Calculated properties

CuInPd2 (Fm-3m, No. 225) by PBEsol+DMFT → Sommerfeld coefficient γ 3.340 mJ/(mol K²)
Ag2F2SeSr2Te (P4mm, No. 99) by r²SCAN → vibrational contribution to the entropy at 50 K 52.8 J/(mol K), vibrational contribution to the entropy at 100 K 132.8 J/(mol K), vibrational contribution to the entropy at 200 K 248.0 J/(mol K), vibrational contribution to the entropy at 298 K 322.4 J/(mol K), vibrational contribution to the entropy at 600 K 458.4 J/(mol K), vibrational contribution to the entropy at 1000 K 559.2 J/(mol K)
CaLa3Ru (Cm, No. 8) by r²SCAN → distance to the convex hull 42 meV/atom, cohesive energy per atom 4.21 eV atom⁻¹, total density of states (TDOS) at E_F 0.89 per eV per atom, γ_band 10.55 mJ/(mol K²), mass per unit volume 5.09 g/cm³
MgMn2NP (Cmcm, No. 63) by PBEsol+DMFT → Sommerfeld coefficient γ 17.125 mJ/(mol K²)
BrClPu (P3m1, No. 156) by r²SCAN+rVV10 → distance to the convex hull 105 meV/atom, cohesive energy per atom 4.17 eV atom⁻¹, total density of states (TDOS) at E_F 0.46 per eV per atom, γ_band 3.24 mJ/(mol K²), mass per unit volume 6.99 g/cm³, formation enthalpy with spin-orbit coupling -1.944 eV atom⁻¹
Ba2S3 (I41md, No. 109) by r²SCAN+rVV10 → B_static 38 GPa, modulus of hydrostatic compression at a temperature of 0 K 37 GPa, modulus of hydrostatic compression at a temperature of 300 K 35 GPa, C_p(300 K) 121.0 J/(mol K), gravimetric heat capacity (T = 300 K) 0.326 J/g·K
Ca2O8Zr3 (C2/m, No. 12) by r²SCAN → isochoric heat capacity C_V at T = 50 K 31 J/(mol K), isochoric heat capacity C_V at T = 100 K 98 J/(mol K), isochoric heat capacity C_V at T = 200 K 200 J/(mol K), isochoric heat capacity C_V at T = 298 K 254 J/(mol K), isochoric heat capacity C_V at T = 600 K 303 J/(mol K), isochoric heat capacity C_V at T = 1000 K 316 J/(mol K)
As4IrLa2Pd3 (P-4m2, No. 115) by r²SCAN → distance to the convex hull 105 meV/atom, cohesive energy per atom 4.81 eV atom⁻¹, total density of states (TDOS) at E_F 0.34 per eV per atom, γ_band 8.1 mJ/(mol K²), mass per unit volume 9.29 g/cm³, formation enthalpy with spin-orbit coupling -0.927 eV atom⁻¹
Ag2InTe3 (Cc) by r²SCAN+rVV10 → distance to the convex hull 56 meV/atom, cohesive energy per atom 2.93 eV atom⁻¹, total density of states (TDOS) at E_F 0.47 per eV per atom, γ_band 6.60 mJ/(mol K²), mass per unit volume 6.11 g/cm³, formation enthalpy with spin-orbit coupling -0.182 eV atom⁻¹
S4Te2VZr2 (Cm, No. 8), +1.5% shear deformation between [010] and [001] by PBEsol+DMFT → Sommerfeld coefficient γ 38.781 mJ/(mol K²)
InNi2Ti2 (P4/mbm, No. 127), double counting: fixed, bands: pbesol, kelvin: 600 by PBEsol+DMFT at 600 K with a fixed double counting → magnetic-ion contribution to the states at the poorer edge of the DMFT gap (0 if there is no gap or a wide band sets it) 0.00 %, electronic heat capacity coefficient by DMFT 8.5 mJ/(mol K²)
BaClNO3 (Pnma, No. 62) by r²SCAN → isochoric heat capacity C_V at T = 50 K 40.2 J/(mol K), isochoric heat capacity C_V at T = 100 K 74.4 J/(mol K), isochoric heat capacity C_V at T = 200 K 95.4 J/(mol K), isochoric heat capacity C_V at T = 298 K 107.4 J/(mol K), isochoric heat capacity C_V at T = 600 K 129.6 J/(mol K), isochoric heat capacity C_V at T = 1000 K 141.0 J/(mol K)
SmFeGa (P4/nmm), on the lattice of SmFeSi by PBEsol+DMFT → Sommerfeld coefficient γ 25.881 mJ/(mol K²)
HfB12 (Fm-3m), element: Hf by r²SCAN, harmonic → r2SCAN first phonon gap ω_top/ω_bottom (no gap = 1) 1.75, phonon zero-point energy computed with the r2SCAN functional 118.4 meV/atom, vibrational entropy S_vib at 298 K (r2SCAN) 130 J/(mol K), hafnium phonon band centre ω_av (r2SCAN) 83 cm^-1, ⟨F⟩_Hf (r²SCAN) 79 N/m, 1D u_rms(Hf) at 0 K (r2SCAN) 0.0344 Å
DyInNi (P-62m, No. 189), element: Ni by r²SCAN, harmonic → r2SCAN first phonon gap ω_top/ω_bottom (no gap = 1) 1.14, phonon zero-point energy computed with the r2SCAN functional 21.7 meV/atom, vibrational entropy S_vib at 298 K (r2SCAN) 123.9 J/(mol K), nickel phonon band centre ω_av (r2SCAN) 138 cm^-1, ⟨F⟩_Ni (r²SCAN) 70 N/m, 1D u_rms(Ni) at 0 K (r2SCAN) 0.04776 Å
C20H20F6O4PS12 (P-1, No. 2) by r²SCAN+rVV10 → distance to the convex hull 219 meV/atom, cohesive energy per atom 4.48 eV atom⁻¹, total density of states (TDOS) at E_F 0.09 per eV per atom, γ_band 13.2 mJ/(mol K²), mass per unit volume 1.94 g/cm³